compound & space group & experiment & theory & result \\
\hline
Co$_{6}$WTi & Cmmm & - & r2SCAN meta-GGA & energy above hull 90 meV/atom; cohesive energy 5.14 eV/atom; states at Fermi level 0.52 per eV per atom; unenhanced Sommerfeld coefficient 9.76 mJ/(mol K²); density 10.68 g/cm³; formation energy with spin-orbit coupling -0.009 eV/atom \\
CaGeSeO$_{6}$ & P$\bar{3}$1c & - & r2SCAN meta-GGA & isochoric heat capacity (50 K) 15.3 J/(mol K); isochoric heat capacity (100 K) 51.3 J/(mol K); isochoric heat capacity (200 K) 115.2 J/(mol K); isochoric heat capacity (298 K) 156.6 J/(mol K); isochoric heat capacity (600 K) 202.5 J/(mol K); isochoric heat capacity (1000 K) 216.0 J/(mol K) \\
Au$_{14}$CuSi & Amm2 & - & r2SCAN meta-GGA & energy above hull 50 meV/atom; cohesive energy 3.49 eV/atom; states at Fermi level 0.30 per eV per atom; unenhanced Sommerfeld coefficient 11.2 mJ/(mol K²); density 17.19 g/cm³; formation energy with spin-orbit coupling 0.032 eV/atom \\
Cu$_{2}$Te & C2/m & Cu2Te (phase not stated): cohesive energy 3.18 eV per atom (heats of formation), density 7.27 g/cm³, formation enthalpy -10 kcal/mol, or -0.145 eV/atom (298 K) & r²SCAN+rVV10 & energy above hull 12 meV/atom; cohesive energy 3.64 eV/atom; states at Fermi level 0.23 per eV per atom; unenhanced Sommerfeld coefficient 1.62 mJ/(mol K²); density 7.53 g/cm³; formation energy with spin-orbit coupling -0.047 eV/atom \\